First-principles data

Tl2ZnF4 [I4/mmm, tetragonal]
functional: HSE06 hybrid DFT
unit cell volume: 244.8 Å³
number of formula units Z: 2
volume per atom: 17.48 Å³

RbK3Zn2As2H2 [Pm]
functional: SevenNet-l3i5+D3(BJ) (machine-learned potential)
cell volume V (10 atoms): 253.8 Å³